Ca6AgZn (I4/mmm, tetragonal) | r²SCAN | volume of the conventional unit cell (Z = 2) 537.3 Å³
Hf2ZrGeO8 (Pmm2, orthorhombic) | PBE | conventional cell volume 134.3 Å³ | number of formula units Z 1